Compound, Symmetry, System, Method, Result
tetragonal TiHfCu2Ge4, "P4mm, no. 99", using the TiTaCu2Ge4 cell parameters, DFT-r2SCAN, room-temperature resistivity 24.7 μΩ cm
orthorhombic TaNiPt4, "Cmmm, no. 65", -, DFT-r2SCAN, Ta-site V_zz -10.1 ×10²¹ V/m²; Ta quadrupolar coupling constant C_Q (absolute value) 777 MHz; highest ν_NQR(Ta) 166 MHz; Ni-site V_zz -4.35 ×10²¹ V/m²; nickel electric field gradient (EFG) asymmetry parameter 0.20
Pd3Te4, C2/m, -, DFT-r2SCAN, electronic density of states at the Fermi level N(E_F) 0.44 per eV per atom
orthorhombic Li3Ti3Ta5Ir8Si8, "Amm2, no. 38", -, DFT-HSE06, Heyd–Scuseria–Ernzerhof (HSE06) bulk modulus B 216 GPa; shear modulus (HSE06) 104 GPa; elastic modulus E at the HSE06 level 268 GPa
monoclinic BaBiBS4 (100), "C2/m, no. 12", "outermost layer S, subsurface Bi, from the bulk band edges", DFT-HSE06, VBM depth below vacuum 5.86 eV
monoclinic Ca3Mg7Au4, "C2/m, no. 12", -, DFT-r2SCAN, mean net atomic charge of Ca from Bader analysis 1.38 e; mean net atomic charge of Mg from Bader analysis 1.20 e; mean net atomic charge of Au from Bader analysis -3.13 e
K2Ti(IO3)6, R-3, -, DFT-r2SCAN, electron Fröhlich parameter α_e 5.52; Fröhlich electron-phonon coupling parameter for holes 8.28; mean longitudinal optical phonon energy 48 meV
Ga2AsSe, P4/mmm, -, r2SCAN+rVV10, incompressibility 81 GPa